Calculated properties

Compound  Space group  System  Method  Remark  Result
LiNi2CuB2  P62  -  r2SCAN  -  formation energy per atom -0.22 eV atom⁻¹
trigonal CuErS2  P3m1  -  HSE06  4f levels left out  theoretical lowest direct bandgap 3.09 eV
layered LiVO2  R-3m  -  r2SCAN+U  -  theoretical band-gap energy 1.06 eV
hexagonal PdYAs  P-62m  compare: mixture  PBEsol  -  V_PBEsol 18.67 A^3/atom; E_f (PBEsol) -1.241 eV atom⁻¹
trigonal Ca3P2  P-3m1  +2% strain along [11-20], no Poisson relaxation  PBEsol  -  static dielectric constant κ 17.5
rhombohedral GeC  R-3m  uniaxial [0001] strain of -1.2%  HSE06@PBE  -  theoretical band-gap energy 1.25 eV
cubic AlSb  F-43m  uniaxial [001] strain of -1.5%  PET-OMat-S (machine-learned potential)  -  energy relative to the unstrained structure 0.992 meV/atom; longitudinal stress in uniaxial tension (+) or compression (−) -0.714 GPa
Cd3Pb  Pm-3m  -  PBEsol  -  theoretical band-gap energy 0.00 eV
orthorhombic Pt4BaRb  Cmmm  -  r2SCAN  -  theoretical density 11.80 g/cm³; DOS(E_F) 0.36 per eV per atom
tetragonal gamma-AlLiO2  -  (001) in-plane biaxial strain of +1.6%  LDA  -  hole effective mass m_h* harmonically averaged over directions 2.524 m0
ZrGa4  I4/mmm  -  PBE  -  incompressibility 85 GPa
cubic NaPF6  Fm-3m  -  r2SCAN  -  magnetic moment per atom 0.00 Bohr magnetons per atom
orthorhombic Ga6Ba  Cmmm  -  r2SCAN  -  volume 21.4 A^3/atom
tetragonal Bi2SnLi3  P4/mmm  -  r2SCAN+rVV10  -  formation energy per atom -0.37 eV atom⁻¹
triclinic Al4Te3SBr4  P1  -  r2SCAN+rVV10  -  volume 31.6 A^3/atom
rhombohedral TaB2PO8  R3  -  r2SCAN+rVV10  -  volume 15.2 A^3/atom
trigonal Mg2BaP2  P-3m1  -  DD-r2SCANH with spin-orbit coupling  -  theoretical band-gap energy 2.09 eV
zinc blende GaAs  -  +3% strain along [001], no Poisson relaxation  PET-OMAD-S+D3(BJ) (machine-learned potential)  -  energy relative to the unstrained structure 6.246 meV/atom; longitudinal stress in uniaxial tension (+) or compression (−) 3.006 GPa
monoclinic LuPbLiO4  Cc  -  r2SCAN  -  modulus of rigidity (G) 56 GPa; Young's modulus 142 GPa
CsK2Ag3P2  R-3m  -  a fit to the RPA's screening (on r2SCAN's bands)  -  range-separation parameter of the model dielectric function 1.19 Å⁻¹
half-Heusler BiPdY  -  -  PBEsol  -  aggregate compressional wave velocity V_P 3.946 km/s; speed of sound (shear waves, polycrystal) 2.127 km/s; Debye temperature from elastic constants 244.2 K
Zr2Ir  I4/mcm  -  PBE  -  magnetic moment per atom 0.00 Bohr magnetons per atom
monoclinic Ce8B4C5N3  Cm  -  r2SCAN+rVV10  -  theoretical density 7.22 g/cm³; E_coh 6.49 eV atom⁻¹; DOS(E_F) 0.524 per eV per atom
cubic LiZr  Pm-3m  -  PBEsol  without LO-TO splitting  highest Γ-point phonon frequency 406 cm^-1